Computed values

[HSE06] BeBrCl in Cmc21: theoretical E_g (direct) = 7.06 eV
[HSE06] ordered Ba0.5Ca0.5CO3 in R32: theoretical E_g (direct) = 6.44 eV, crystallographic density D_x = 3.44 g/cm³, ΔE vs. competing phases = 17 meV per atom [expt.: Ba0.5Ca0.5CO3 (barytocalcite, P21/m): density = 3.65 g/cm³ (calculated from X-ray cell)]
[HSE06] chalcopyrite copper indium disulfide in I-42d: theoretical E_g (direct) = 1.29 eV, crystallographic density D_x = 4.67 g/cm³, ΔE vs. competing phases = -80 meV per atom [expt.: band gap = 1.5 eV (tetragonal, direct), density = 4.75 g/cm³ (chalcopyrite)]
[HSE06] (H2S)(Br2) in Imm2: theoretical E_g (direct) = 1.98 eV